Simulation summary

formula & symmetry & method & states at the Fermi level [per eV per atom] \\
\hline
Ni$_3$Zn$_2$Al$_8$ & Cmmm, No. 65 & r²SCAN & 0.29 \\
Sc$_2$RhGa$_3$ & Fmmm, No. 69 & r²SCAN & 0.45 \\
Mg$_2$HfPd$_3$ & Cmmm, No. 65 & r²SCAN & 0.44 \\
Sc3ZrAu4 & R-3m & r²SCAN & 0.87 \\
Ba$_3$Cu$_2$Ga$_4$ & P$\bar{6}$m2, No. 187 & r²SCAN & 0.58 \\
Ca$_2$LaN & P4/nmm, No. 129 & r2SCAN+rVV10 & 0.58 \\
Mo2Mn21C6 & Fm-3m & r²SCAN & 0.42 \\
ScHf4In5 & P4/mmm & r²SCAN & 0.54 \\
Hf$_2$V$_3$Al & R$\bar{3}$m, No. 166 & r²SCAN & 1.00 \\
RhPd2Cu9 & P4/mmm & r²SCAN & 0.51 \\
MnNi$_9$Cu$_2$ & P4/mmm, No. 123 & r²SCAN & 0.68 \\
BaLaAl & Cmcm, No. 63 & r²SCAN & 0.81 \\
Sc$_2$PtZn$_{16}$ & R3m, No. 160 & r²SCAN & 0.33 \\
Pt$_{15}$Zn$_4$Sb & P4/mmm, No. 123 & r²SCAN & 0.77 \\
BaAu$_2$Al$_2$ & I4/mmm, No. 139 & r²SCAN & 0.60 \\
LaSn & Cmcm, No. 63 & r²SCAN & 0.72 \\